Compound & Symmetry & Method & Remark & Result \\
\hline
BaSrPd2B2N2 & P4/nmm & r²SCAN & - & unit cell volume (16 atoms) 250.7 Å³ \\
theta-TaN & - & PET-OMat-S (machine-learned potential) & - & unit cell volume (2 atoms) 21.93 Å³ \\
Sc$_{2}$BiO$_{5}$ & Immm & r2SCAN+rVV10 & - & unit cell volume 221.3 Å³; number of formula units Z 2; volume per atom 13.83 Å³ \\
Sn$_{3}$Zr$_{5}$ & P6$_{3}$/mcm & PET-MAD (a learned potential that was trained on r2SCAN), at its own relaxed structure and not DFT's & - & unit cell volume (16 atoms) 364.3 Å³ \\
hexagonal P$_{4}$O$_{10}$ & - & HSE & it relaxed far from the starting structure & unit cell volume (hexagonal axes, 84 atoms) 1536 Å³ \\
YCuO3 & Pm-3m & r²SCAN & - & unit cell volume (Z = 1) 52.69 Å³ \\
Al2ZnO4 spinel & Fd-3m & MACE-MPA-0 (machine-learned potential) & - & unit cell volume (56 atoms) 547.0 Å³ \\
ZnAgLaSb$_{2}$ & P3m1 & PET-MAD-S 1.6 (machine-learned potential) & - & unit cell volume 135.1 Å³; number of atoms in the cell 5 \\
IrNb$_{3}$N & Cmcm & r²SCAN & - & unit cell volume 294.0 Å³; number of formula units Z 4 \\
CdPb$_{2}$TeO$_{6}$ & Fm$\bar{3}$m & HSE & - & unit cell volume (40 atoms) 562.6 Å³; volume per atom 14.06 Å³ \\
GaBP$_{2}$ & R3m & PET-OMAD-S (machine-learned potential) & - & unit cell volume (hexagonal axes, 12 atoms) 186.6 Å³ \\
Mg$_{2}$SiSe$_{4}$ & Pnma & r2SCAN+rVV10 & - & unit cell volume (Z = 4) 647.1 Å³ \\
GaBi$_{3}$Te$_{6}$ & P$\bar{3}$m1 & r2SCAN+rVV10 & - & unit cell volume (10 atoms) 318.1 Å³ \\
Zn$_{4}$AuIr$_{2}$ & Cmmm & r2SCAN+SOC & - & unit cell volume (Z = 2) 214.4 Å³ \\
Sr2GaSiN & P21/m & r²SCAN & - & unit cell volume 231.6 Å³; number of atoms in the cell 10 \\
VCuZn2Ga2 & P4/mmm & r²SCAN & - & unit cell volume (Z = 2) 164.0 Å³ \\